{"compound": "monoclinic Li3 Ni2 O6 Sb1", "space_group": "C2/m, no. 12", "method": "r2SCAN+U", "formation enthalpy [eV per atom]": -1.84}
{"compound": "monoclinic Fe1 S6 Ta2", "space_group": "Cm, no. 8", "method": "r2SCAN+D3(BJ)", "formation enthalpy [eV per atom]": -1.03}
{"compound": "Fm-3m HfB12(111) on Fm-3m Ir(111)", "method": "r2SCAN+rVV10", "work of separation W_sep [J/m2]": 5.77, "shortest nearest-neighbor distance across the interface [Å]": 2.12, "contact potential difference Φ(HfB12) − Φ(Ir) [eV]": 0.55}
{"compound": "orthorhombic C8 Rb1", "space_group": "Fddd, no. 70", "system": "hole carriers", "method": "r2SCAN+SOC", "remark": "The undoped crystal's own electrons and holes change the coefficient by 10 μV/K or more up to 10²¹ per cm³ at 300 K, up to 10²¹ at 600 K and up to 10²¹ at 900 K, and the second set's often at heavier doping and lower temperature too. Those values, of which some even have their sign reversed, hang on the overlap, and on giving electrons and holes the same relaxation time. r2SCAN can close a real gap. HSE06 gives these bands no gap", "thermopower S with 1e+21 carriers/cm³ at 300 K [μV K⁻¹]": -7}
{"compound": "monoclinic Fe1 Li3 Mn1 O6", "space_group": "C2, no. 5", "method": "r2SCAN+U", "average Li Bader charge [e]": 0.90, "average Mn Bader charge [e]": 1.99, "average Fe Bader charge [e]": 1.98, "average O Bader charge [e]": -1.11}
{"compound": "monoclinic Ag2 F8 Ni1 Sn1", "space_group": "P2/m, no. 10", "method": "r2SCAN+U", "second-order elastic constant C46 [GPa]": 8.2}
{"compound": "K4SbBr", "space_group": "C2/c", "method": "r2SCAN+rVV10", "magnitude of the Br quadrupole coupling constant [MHz]": 3.50, "maximum bromine nuclear quadrupole resonance (NQR) frequency [MHz]": 1.77}
{"compound": "hexagonal Ag3 Ga2 Mg3", "space_group": "P-62m, no. 189", "method": "DFT-r2SCAN", "ε_1 at 633 nm": -13, "imaginary part of the dielectric function at 633 nm": 23}
{"compound": "CsK2UF6", "space_group": "R3", "method": "r2SCAN+U shifted to the HSE06 gap", "refractive index extrapolated to infinite wavelength": 1.48, "clamped-ion dielectric permittivity ε(∞)": 2.20, "n at 589 nm": 1.51, "birefringence in the long-wavelength limit": 0.007, "optical birefringence at 589 nm": 0.014, "lowest photon energy with direct absorption coefficient α_dir ≥ 1 μm⁻¹ [eV]": 3.23}
{"compound": "TaNi4Pd", "space_group": "F-43m", "system": "(110) surface, ending in TaNi2Pd over 2 Ni and, on the other side, ending in 2 Ni over TaNi2Pd", "method": "DFT-r2SCAN", "mean surface excess energy per unit area [J/m2]": 2.63, "directionally averaged mean tensile surface stress f [N/m]": 2.3}
{"compound": "Ta2NiB2", "space_group": "P4/mbm", "method": "DFT-r2SCAN", "magnitude of the Ni quadrupole coupling constant [MHz]": 10.0, "maximum nickel nuclear quadrupole resonance (NQR) frequency [MHz]": 5.01, "electric field gradient (EFG) V_zz at boron nuclei [×10²¹ V/m²]": 0.30, "EFG asymmetry parameter η at the B site": 0.84, "magnitude of the B quadrupole coupling constant [MHz]": 0.295, "maximum boron nuclear quadrupole resonance (NQR) frequency [MHz]": 0.164}
{"compound": "cubic F6 Gd1 Li1 Rb2", "space_group": "Fm-3m, no. 225", "method": "DFT-r2SCAN", "magnetic moment on the gadolinium atom [Bohr magnetons]": 6.83}